Calculated properties

* PbZr₀.₂₅Hf₀.₇₅O₃/LaSc₀.₂₅Y₀.₇₅O₃ heterostructure, pseudomorphic on LaSc₀.₂₅Y₀.₇₅O₃(001): a dielectric-dependent hybrid+SOC VBM of PbZr₀.₂₅Hf₀.₇₅O₃ relative to LaSc₀.₂₅Y₀.₇₅O₃ 0.706 eV, computed band gap of PbZr₀.₂₅Hf₀.₇₅O₃ 2.957 eV, computed band gap of LaSc₀.₂₅Y₀.₇₅O₃ 6.610 eV
* BiAl₀.₂₅Y₀.₇₅O₃/KTaO₃ heterostructure, pseudomorphic on LaScO₃(001): a dielectric-dependent hybrid+SOC VBM of BiAl₀.₂₅Y₀.₇₅O₃ relative to KTaO₃ 0.807 eV, computed band gap of BiAl₀.₂₅Y₀.₇₅O₃ 3.56 eV, computed band gap of KTaO₃ 3.65 eV
* MgZnO (Mg content 12.5%)/Mg₀.₂₅Cd₀.₁₂₅Zn₀.₆₂₅O heterostructure, pseudomorphic on GaN(0001): HSE06+SOC (remark: this method failed a lab check: barrier for holes) VBM of Mg₀.₁₂₅Zn₀.₈₇₅O relative to Mg₀.₂₅Cd₀.₁₂₅Zn₀.₆₂₅O 0.121 eV
* AgTaO₃/Ba₀.₅Ca₀.₅TiO₃ heterostructure, pseudomorphic on Ba₀.₅Ca₀.₅TiO₃(001): a dielectric-dependent hybrid+SOC VBM of AgTaO₃ relative to Ba₀.₅Ca₀.₅TiO₃ 0.296 eV, computed band gap of AgTaO₃ 3.287 eV, computed band gap of Ba₀.₅Ca₀.₅TiO₃ 3.390 eV
* CaHfO₃/KTa₀.₇₅Nb₀.₂₅O₃ heterostructure, pseudomorphic on SrTiO₃(001): a dielectric-dependent hybrid+SOC VBM of CaHfO₃ relative to KTa₀.₇₅Nb₀.₂₅O₃ -0.047 eV, computed band gap of CaHfO₃ 6.712 eV, computed band gap of KTa₀.₇₅Nb₀.₂₅O₃ 3.551 eV
* Sr0.5Ca0.5ZrO3/BaZr0.25Sn0.75O3 on BaZr0.25Sn0.75O3(001): a dielectric-dependent hybrid+SOC VBM of Sr₀.₅Ca₀.₅ZrO₃ relative to BaZr₀.₂₅Sn₀.₇₅O₃ 0.025 eV, computed band gap of Sr₀.₅Ca₀.₅ZrO₃ 5.909 eV, computed band gap of BaZr₀.₂₅Sn₀.₇₅O₃ 4.646 eV
* Ge/ZnS0.125Se0.8125Te0.0625 on Ge(110): HSE06+SOC VBM of Ge relative to ZnS₀.₁₂₅Se₀.₈₁₂₅Te₀.₀₆₂₅ 1.45 eV, computed band gap of Ge 0.716 eV, computed band gap of ZnS₀.₁₂₅Se₀.₈₁₂₅Te₀.₀₆₂₅ 2.20 eV
* AlN/AlGaN (Al content 68.75%) heterostructure, pseudomorphic on AlN(0001): HSE06+SOC (remark: this method failed a lab check: barrier for holes) VBM of AlN relative to Al₀.₆₈₇₅Ga₀.₃₁₂₅N -0.277 eV